Computed values

Calculations on MgZrPd2 (space group P63/mmc) with EAM (force field) (remark: doubtful: it relaxed to a cell whose proportions differ from the given one's by over 8%) yield an elastic-constant Debye temperature T_D of 236.8 K.
With PET-OMAD-S+D3(BJ) (machine-learned potential), we obtain for Bi2SSe2 (space group #166) a formation energy of -0.43 eV/atom.
Calculations on holes in BiSbTe3 (space group #10) with r2SCAN+SOC (remark: The undoped crystal's own electrons and holes change the coefficient by 10 μV/K or more up to 10¹⁹ per cm³ at 300 K, up to 10²⁰ at 600 K and up to 10²⁰ at 900 K, and the second set's often at heavier doping and lower temperature too. Those values hang on the gap, and on giving electrons and holes the same relaxation time. r2SCAN usually makes a gap too narrow. HSE06 gives these bands a gap of 0.12 eV) yield an absolute Seebeck coefficient S(T = 900 K) at doping level N = 1e+18 cm⁻³ of 29 uV/K, an absolute Seebeck coefficient S(T = 900 K) at doping level N = 1e+19 cm⁻³ of 48 uV/K, an absolute Seebeck coefficient S(T = 900 K) at doping level N = 1e+20 cm⁻³ of 155 uV/K and an absolute Seebeck coefficient S(T = 900 K) at doping level N = 1e+21 cm⁻³ of 90 uV/K.
Calculations on B1 thorium monocarbide with r²SCAN yield an average QTAIM atomic volume of Th of 20.9 Å^3 and an average QTAIM atomic volume of C of 17.7 Å^3.